Compound	Symmetry	Case	Theory	Single-axis instantaneous local moment (frontier-band DMFT) [Bohr magnetons]
Sr3Mo2O7	C2/c	bands: r2scan, kelvin: 600	r2SCAN+DMFT on the frontier bands at 600 K	1.67